| Crystal | Space group | Functional | Result |
|---|---|---|---|
| FeRhPtZn | F-43m, no. 216 | r2SCAN | sizes of spin moments (with spin-orbit coupling, Fe) 3.44 μB; sizes of spin moments (with spin-orbit coupling, Rh) 0.63 μB; sizes of spin moments (with spin-orbit coupling, Pt) 0.31 μB; net spin moment (with spin-orbit coupling) 4.29 μB per formula unit |
| CmZnAl3 | I4mm, no. 107 | r2SCAN | sizes of spin moments (with spin-orbit coupling, Cm) 6.78 μB |
| CuAmCl6 | C2/m, no. 12 | r²SCAN+rVV10 | sizes of spin moments (with spin-orbit coupling, Cu) 0.61 μB; sizes of spin moments (with spin-orbit coupling, Am) 4.94 μB; net spin moment (with spin-orbit coupling) 3.85 μB per formula unit |
| Rb2TlCuF6 | Fm-3m, no. 225 | r2SCAN | sizes of spin moments (with spin-orbit coupling, Cu) 0.78 μB |
| Ca2Sc3Bi4 | P21/c | r²SCAN+rVV10 | sizes of spin moments (with spin-orbit coupling, Sc) 0.23 μB; net spin moment (with spin-orbit coupling) 1.06 μB per formula unit |
| Ce3Re2N6 | I4/mmm, no. 139 | r2SCAN | sizes of spin moments (with spin-orbit coupling, Ce) 0.30 μB; net spin moment (with spin-orbit coupling) 1.00 μB per formula unit |
| TlCu2SnBr8 | P-1, no. 2 | r²SCAN+rVV10 | sizes of spin moments (with spin-orbit coupling, Cu) 0.29 μB |
| LaMnIrSi2 | I-4m2, no. 119 | r2SCAN | sizes of spin moments (with spin-orbit coupling, Mn) 3.30 μB |
| Sc3Zr3FeTe2 | P-62m | r2SCAN | sizes of spin moments (with spin-orbit coupling, Fe) 2.26 μB |
| U3ZrSb5 | P63/mcm, no. 193 | r²SCAN+rVV10 | sizes of spin moments (with spin-orbit coupling, U) 2.38 μB |
| Sc2Fe3Ir | R-3m, no. 166 | r2SCAN | sizes of spin moments (with spin-orbit coupling, Sc) 0.51 μB; sizes of spin moments (with spin-orbit coupling, Fe) 2.77 μB; sizes of spin moments (with spin-orbit coupling, Ir) 0.51 μB; net spin moment (with spin-orbit coupling) 6.75 μB per formula unit |
| Na2FeReO6 | R-3 | r²SCAN+U | sizes of spin moments (with spin-orbit coupling, Fe) 4.00 μB |
| AcFeCoSi2 | I-4m2, no. 119 | r2SCAN | sizes of spin moments (with spin-orbit coupling, Fe) 1.93 μB; sizes of spin moments (with spin-orbit coupling, Co) 1.03 μB |
| V3TeCl7 | P3m1, no. 156 | r²SCAN+U+rVV10 | sizes of spin moments (with spin-orbit coupling, V) 1.82 μB |
| K2NaUTe4 | P2/m, no. 10 | r²SCAN+rVV10 | sizes of spin moments (with spin-orbit coupling, U) 1.55 μB |
| MoCr2PtN | P4/mmm | r2SCAN | sizes of spin moments (with spin-orbit coupling, Cr) 2.18 μB |
| TiVPt6 | P4/mmm, no. 123 | r2SCAN | sizes of spin moments (with spin-orbit coupling, V) 1.73 μB; net spin moment (with spin-orbit coupling) 1.60 μB per formula unit |
| Tl3Bi2NpTe6 | C2/m, no. 12 | r²SCAN+rVV10 | sizes of spin moments (with spin-orbit coupling, Np) 3.68 μB |
| CsCeSn2Br8 | P-1, no. 2 | r²SCAN+U | sizes of spin moments (with spin-orbit coupling, Ce) 1.00 μB; net spin moment (with spin-orbit coupling) 0.99 μB per formula unit |
| Na2CuMnI6 | R3 | r²SCAN+U+rVV10 | sizes of spin moments (with spin-orbit coupling, Cu) 0.16 μB; sizes of spin moments (with spin-orbit coupling, Mn) 4.47 μB; net spin moment (with spin-orbit coupling) 4.18 μB per formula unit |
| RaVOF4 | Fdd2, no. 43 | r²SCAN+U | sizes of spin moments (with spin-orbit coupling, V) 0.73 μB; net spin moment (with spin-orbit coupling) 1.00 μB per formula unit |
| Zr3CoIr2Ga2Al | Amm2 | r2SCAN | sizes of spin moments (with spin-orbit coupling, Co) 0.93 μB; net spin moment (with spin-orbit coupling) 0.75 μB per formula unit |
| FeIBr | P-1, no. 2 | r²SCAN+U+rVV10 | sizes of spin moments (with spin-orbit coupling, Fe) 3.53 μB |
| UZr2S6 | P-31m | r²SCAN+rVV10 | sizes of spin moments (with spin-orbit coupling, U) 1.64 μB |